Simulation summary

According to r2SCAN, BBeCo3Zr (P6/mmm, No. 191) has a unit cell volume of 129.2 Å³ and a number of formula units Z of 2.

According to PBEsol, scandium orthotantalate (P-1, No. 2) has a unit cell volume of 129.8 Å³ and a number of atoms in the cell of 12.

At the MS1 level, Ir4MgZnHf2 (I4/mmm) shows a unit cell volume (16 atoms) of 245.7 Å³ and a volume per atom of 15.36 Å³.

According to PET-OMat-S (machine-learned potential), InGa2N3 (P3m1) has a unit cell volume (Z = 1) of 79.05 Å³ and a volume per atom of 13.18 Å³.

According to optB88-vdW, lithium metaphosphate (R3m, No. 160) has a unit cell volume (hexagonal axes) of 204.3 Å³, a number of formula units Z of 3 and a volume per atom of 13.62 Å³.

According to r2SCAN, As3Mn (Im-3, No. 204) has a unit cell volume (32 atoms) of 664.6 Å³.

According to r2SCAN+rVV10, Mn4(OH)9F7·H2O (P1, No. 1) has a unit cell volume (Z = 1) of 299.8 Å³.

According to r2SCAN+rVV10, CoF48Ge3S8 (C2/m, No. 12) has a unit cell volume (Z = 2) of 1669 Å³ and a volume per atom of 13.91 Å³.

According to r2SCAN, BIn2OTi4 (P-3m1, No. 164) has a unit cell volume of 122.8 Å³, a number of formula units Z of 1 and a volume per atom of 15.35 Å³.

According to r2SCAN, SrCuSb2O5 (P4/mbm) has a unit cell volume of 241.9 Å³ and a number of formula units Z of 2.

At the LDA level, TaV2 (I4/mmm, No. 139) shows a unit cell volume (Z = 2) of 85.12 Å³.

At the BEEF-vdW level, LaSn (Pm-3m, No. 221) shows a unit cell volume of 63.35 Å³ and a number of atoms in the cell of 2.

According to r2SCAN, Ge7Mn6Ni16 (Fm-3m, No. 225) has a unit cell volume of 1437 Å³ and a number of formula units Z of 4.

At the LC-ωPBE+SOC level, In2O3 (P63/mmc) shows a unit cell volume of 130.8 Å³ and a number of atoms in the cell of 10.

At the r2SCAN level, Al2Ir3Sr (P6/mmm, No. 191) shows a unit cell volume of 105.7 Å³ and a number of formula units Z of 1.

According to r2SCAN, TaTi2 (Cmmm, No. 65) has a unit cell volume of 208.0 Å³, a number of formula units Z of 4 and a volume per atom of 17.33 Å³.

At the HSE06 level, Al5AsGaSb5 (P1, No. 1) shows a unit cell volume of 337.4 Å³ and a number of formula units Z of 1.

According to PET-MAD-S 1.6 (machine-learned potential), δ3-molybdenum mononitride has a unit cell volume of 161.0 Å³ and a number of formula units Z of 8.

At the r2SCAN+D4 level, tantalum(IV) selenide (Pmma, No. 51) shows a unit cell volume of 558.5 Å³ and a number of atoms in the cell of 24.

According to PBE, FeMnTi (Cmcm, No. 63) has a unit cell volume of 299.0 Å³, a number of formula units Z of 8 and a volume per atom of 12.46 Å³.

According to vdW-DF2, FeS2Sc4Se (P2/m, No. 10) has a unit cell volume of 161.2 Å³ and a number of formula units Z of 1.

According to r2SCAN, O5Ru2Zn2 (Pca2_1, No. 29) has a unit cell volume of 782.6 Å³, a number of atoms in the cell of 72 and a volume per atom of 10.87 Å³.

At the r2SCAN level, cubic cadmium(II) selenide (F-43m, No. 216) shows a unit cell volume (Z = 4) of 230.5 Å³.

According to r2SCAN, Cu2Ge2La (I4/mmm, No. 139) has a unit cell volume of 180.8 Å³ and a number of atoms in the cell of 10.